First-principles data

formula	space group	functional	remark	result
AgCuBr2	P-4m2	MS2	-	volume of the conventional unit cell (Z = 1) 104.4 Å³
PaGe	Fm-3m	DFT (r2SCAN)	-	volume of the conventional unit cell 198.9 Å³; number of atoms in the cell 8; volume per atom 24.86 Å³
SnHgLi2SSe3	Cm	DFT (r2SCAN)	-	volume of the conventional unit cell (16 atoms) 405.3 Å³; volume per atom 25.33 Å³
W3Nb2	R-3m	PET-OMAD-S (machine-learned potential)	-	volume of the conventional unit cell (hexagonal axes, 15 atoms) 245.1 Å³
SnGaZnSb3	Imm2	DFT-LDA	-	volume of the conventional unit cell 360.0 Å³; number of atoms in the cell 12
ZnGa2Te4	Ama2	DFT (PBE)	-	volume of the conventional unit cell (Z = 4) 883.8 Å³; volume per atom 31.57 Å³
HgCd2SeTe2	Imm2	Stillinger-Weber (force field)	-	volume of the conventional unit cell (Z = 2) 382.0 Å³
CrCsBr3	C2/c	r2SCAN+U	-	volume of the conventional unit cell (20 atoms) 664.8 Å³
TiTaNbRh	F-43m	DFT (r2SCAN)	-	volume of the conventional unit cell (16 atoms) 258.1 Å³
Zn2MgO3	P3m1	DFT (PBE)	-	volume of the conventional unit cell (Z = 2) 147.7 Å³; volume per atom 12.31 Å³
Cu2Zn3O5	Imm2	SevenNet-l3i5 (machine-learned potential)	-	volume of the conventional unit cell 243.5 Å³; number of atoms in the cell 20
alpha-W2LuKO8	-	BEEF-vdW	-	volume of the conventional unit cell (Z = 4) 650.9 Å³; volume per atom 13.56 Å³
CeB6	Pm-3m	r2SCANh	-	volume of the conventional unit cell (Z = 1) 70.56 Å³
NiLi3NCl	Pmm2	DFT (r2SCAN)	-	volume of the conventional unit cell (6 atoms) 84.42 Å³
Cu4CoSi2S7	C2	DFT (PBEsol)	not the ground state	volume of the conventional unit cell (Z = 2) 474.7 Å³; volume per atom 16.95 Å³
Ta3S2	P21	DFT (r2SCAN)	-	volume of the conventional unit cell (Z = 4) 381.0 Å³; volume per atom 19.05 Å³
MnYGe	Pnma	DFT (r2SCAN)	-	volume of the conventional unit cell 240.2 Å³; number of formula units Z 4
Li2KRbS2	P4mm	DFT (PBEsol)	-	volume of the conventional unit cell 131.7 Å³; number of atoms in the cell 6
AgCu9	Pmmm	DFT (r2SCAN)	-	volume of the conventional unit cell 120.6 Å³; number of atoms in the cell 10
Al5P3Bi2	R3m	DFT-LDA	-	volume of the conventional unit cell (hexagonal axes, Z = 3) 714.8 Å³
CuAu5	P-62m	EAM (force field)	-	volume of the conventional unit cell 97.28 Å³; number of formula units Z 1
SnPb2SrTe4	P4/mmm	mBEEF	-	volume of the conventional unit cell 280.1 Å³; number of formula units Z 1
IrCuAl4	I422	DFT (PBE)	-	volume of the conventional unit cell (12 atoms) 184.9 Å³
CsCl-type PdIn	-	optB86b-vdW	-	volume of the conventional unit cell 35.13 Å³; number of atoms in the cell 2
SiGe3O8	P2	DFT (r2SCAN)	-	volume of the conventional unit cell 104.9 Å³; number of formula units Z 1
AgRbO2	Pmmm	DFT (r2SCAN)	-	volume of the conventional unit cell 69.30 Å³; number of formula units Z 1
Pt2Si3	P6_3/mmc	DFT (r2SCAN)	-	volume of the conventional unit cell 159.0 Å³; number of atoms in the cell 10
Cu2MoSe4	I-42m	DFT (r2SCAN)	-	volume of the conventional unit cell 342.6 Å³; number of formula units Z 2; volume per atom 24.47 Å³
Bi2ZnTi4	I4/mcm	DFT (r2SCAN)	-	volume of the conventional unit cell 565.9 Å³; number of atoms in the cell 28
K2Li4LuScSb4	C2/m	PET-OMat-S (machine-learned potential)	-	volume of the conventional unit cell (24 atoms) 637.3 Å³
ZnAu2Pt	P4/mmm	DFT (r2SCAN)	-	volume of the conventional unit cell 63.52 Å³; number of atoms in the cell 4
ordered In0.5Ga0.5N	P-4m2	MS2	-	volume of the conventional unit cell (4 atoms) 54.33 Å³